{"formula": "CoSiO3 orthopyroxene", "measured": "density = 4.222 g/cm³ (orthopyroxene)", "xc": "r²SCAN+U", "E_above_hull [meV per atom]": 6, "density [g/cm3]": 4.21}
{"formula": "Ca1 Na1 O12 Sc1 Si4 Zn1", "sg": "#5", "xc": "r2SCAN", "E_above_hull [meV per atom]": 4, "cohesive energy per atom [eV atom⁻¹]": 6.09, "density [g/cm3]": 3.54}
{"formula": "F6 K1 Mg1 Mo1", "sg": "#74", "xc": "r²SCAN+U", "E_above_hull [meV per atom]": 31, "density [g/cm3]": 3.11}
{"formula": "F6 Se1 Sr1", "sg": "#166", "xc": "r2SCAN", "E_above_hull [meV per atom]": 93, "cohesive energy per atom [eV atom⁻¹]": 3.82, "density [g/cm3]": 4.32}
{"formula": "Br2 I1 U1", "sg": "#63", "xc": "r²SCAN+rVV10", "E_above_hull [meV per atom]": 9, "cohesive energy per atom [eV atom⁻¹]": 4.20, "density [g/cm3]": 6.73, "ΔH_f (incl. SOC) [eV atom⁻¹]": -1.542}
{"formula": "Ba1 O6 Te2", "sg": "#63", "xc": "r2SCAN", "E_above_hull [meV per atom]": 0.0, "cohesive energy per atom [eV atom⁻¹]": 4.30, "density [g/cm3]": 6.12, "ΔH_f (incl. SOC) [eV atom⁻¹]": -1.666}
{"formula": "Al2 O12 Se4 Zn1", "sg": "#7", "xc": "r2SCAN", "E_above_hull [meV per atom]": 2, "cohesive energy per atom [eV atom⁻¹]": 4.34, "density [g/cm3]": 4.22}
{"formula": "C14H17N3O2", "sg": "#5", "xc": "r²SCAN+rVV10", "E_above_hull [meV per atom]": 228, "cohesive energy per atom [eV atom⁻¹]": 4.77, "density [g/cm3]": 1.33}
{"formula": "CsDyGeI6", "sg": "P312", "xc": "r²SCAN+rVV10", "remark": "4f levels left out", "E_above_hull [meV per atom]": 47, "density [g/cm3]": 4.31, "ΔH_f (incl. SOC) [eV atom⁻¹]": -1.172}
{"formula": "Mg1 S4 Ta2", "sg": "#44", "xc": "r2SCAN", "E_above_hull [meV per atom]": 50, "cohesive energy per atom [eV atom⁻¹]": 5.54, "density [g/cm3]": 6.66, "ΔH_f (incl. SOC) [eV atom⁻¹]": -1.323}
{"formula": "Al6 N30 O2 Si18 Y1", "sg": "#1", "xc": "r2SCAN", "E_above_hull [meV per atom]": 101, "cohesive energy per atom [eV atom⁻¹]": 5.93, "density [g/cm3]": 3.28}
{"formula": "Ca1 Ge1 O5 Sn1", "sg": "#15", "xc": "r2SCAN", "E_above_hull [meV per atom]": 0.0, "cohesive energy per atom [eV atom⁻¹]": 5.23, "density [g/cm3]": 5.03, "ΔH_f (incl. SOC) [eV atom⁻¹]": -2.298}